First-principles data

* LaY3Ni4 (Cm, no. 8): HSEsol cell volume 318.0 Å³, number of formula units Z 2
* Li5NCl2 (R-3m, no. 166): r2SCAN+D3(BJ) cell volume (hexagonal axes, Z = 3) 314.0 Å³
* Mn3Fe3PtCo (P4mm): SevenNet-l3i5 (machine-learned potential) cell volume 94.28 Å³, number of atoms in the cell 8
* Sr2MnReSi2 (P-4m2, no. 115): r2SCAN+rVV10 cell volume 147.5 Å³, number of formula units Z 1
* CaCu2O4 (I41/a): r2SCAN+rVV10 cell volume 301.8 Å³, number of formula units Z 4, volume per atom 10.78 Å³
* Cu3IBr2 (P-3m1, no. 164): GFN1-xTB (tight binding) cell volume (6 atoms) 129.0 Å³
* hexagonal diamond tin (P63/mmc, no. 194): PBEsol cell volume 138.7 Å³, number of atoms in the cell 4
* C8H24N6NiO4 (P-1, no. 2): r2SCAN+rVV10 cell volume 338.0 Å³, number of atoms in the cell 43, volume per atom 7.860 Å³
* ordered PtTe1.25S0.75 (P3m1, no. 156): rVV10 cell volume (12 atoms) 284.6 Å³
* LiZnAlF6 (P312, no. 149): PET-MAD-S 1.6 (machine-learned potential) cell volume 89.28 Å³, number of formula units Z 1, volume per atom 9.920 Å³
* CsTlCu2Br4 (I222, no. 23): PET-OMAD-S (machine-learned potential) cell volume (Z = 2) 527.2 Å³, volume per atom 32.95 Å³
* delafossite cuprous ferrite (R-3m, no. 166): r2SCANh cell volume (hexagonal axes, 12 atoms) 135.6 Å³
* AlB2-type BaGa2 (P6/mmm): PBEsol cell volume 83.30 Å³, number of formula units Z 1
* ordered PbS0.4Se0.4Te0.2 (R3m, no. 160): r2SCAN+rVV10 cell volume (hexagonal axes, 30 atoms) 863.0 Å³, volume per atom 28.77 Å³
* PdAuIn (I4mm, no. 107): PET-OMAD-S (machine-learned potential) cell volume 103.3 Å³, number of formula units Z 2, volume per atom 17.22 Å³
* RuBi2 (Pnnm, no. 58): r2SCAN+rVV10 cell volume 142.3 Å³, number of atoms in the cell 6, volume per atom 23.72 Å³
* Fe3O2Br5 (Pmn21, no. 31): r2SCAN+U+rVV10 cell volume (Z = 2) 507.6 Å³
* KSrVO3 (Cmce, no. 64): PBE+U cell volume 827.5 Å³, number of formula units Z 8
* ZrV3Si4 (Pm, no. 6): PBE cell volume 115.4 Å³, number of formula units Z 1
* YMgLaAg (F-43m): r2SCAN+rVV10 cell volume (Z = 4) 437.4 Å³, volume per atom 27.34 Å³
* hafnium monosilicide (HfSi) (Fm-3m, no. 225): r²SCAN cell volume (8 atoms) 152.4 Å³
* Co3Si (P63/mmc, no. 194): r²SCAN cell volume (Z = 2) 84.72 Å³
* Zr6GaTe2 (P-62m, no. 189): r²SCAN cell volume 197.1 Å³, number of atoms in the cell 9
* wurtzite indium phosphide (P63mc, no. 186): PBEsol cell volume (Z = 2) 101.3 Å³
* PbZn3S2Se2 (Cmm2, no. 35): r²SCAN cell volume 378.7 Å³, number of atoms in the cell 16, volume per atom 23.67 Å³
* CaZrGeO5 (P-1, no. 2): SevenNet-l3i5 (machine-learned potential) cell volume 221.0 Å³, number of formula units Z 2
* PbZnGeSe4 (I-4, no. 82): r²SCAN cell volume (Z = 2) 417.1 Å³
* K2Li2TiTe4 (C222, no. 21): LDA cell volume (18 atoms) 531.2 Å³
* ZrTiW2N5 (R3m, no. 160): r²SCAN cell volume (hexagonal axes, Z = 3) 274.9 Å³, volume per atom 10.18 Å³
* Na2SnTeO6 (P21/c, no. 14): r²SCAN cell volume (Z = 2) 228.2 Å³
* Ba3Tb2O5Cl2 (I4/mmm): PBEsol cell volume 478.4 Å³, number of formula units Z 2, volume per atom 19.93 Å³
* TaNbW2BC (P1, no. 1): r²SCAN cell volume (12 atoms) 161.0 Å³